Calculated properties

Crystal; Symmetry; Method; Result
Ge₂AsS₂; No. 160; DFT-PBE; "unit cell volume (hexagonal axes) 654.3 Å³; number of formula units Z 6; volume per atom 21.81 Å³"
orthorhombic perovskite NaMgH₃; -; DFT (r2SCAN); "unit cell volume 219.4 Å³; number of formula units Z 4"